DFT results

With r2SCAN with HSE06's opening, we obtain for a-SiO$_{2}$/largely crystalline HfO$_{2}$ with a dipole layer of mixed oxide, 75% Pb plus 25% Sc (remark: a learned potential made the glass) a calculated slab band gap of 4.092 eV. Calculations on a-SiO$_{2}$/largely crystalline HfO$_{2}$ with a dipole layer of mixed oxide, 50% Ra plus 50% Yb with r2SCAN with HSE06's opening (remark: a learned potential made the glass; 4f levels left out) yield a calculated slab band gap of 4.819 eV. With r2SCAN with HSE06's opening, we obtain for amorphous SiO2/largely crystalline HfO2 with an oxide layer of 50% Ba and 50% Ta (remark: a learned potential made the glass) a calculated slab band gap of 4.705 eV.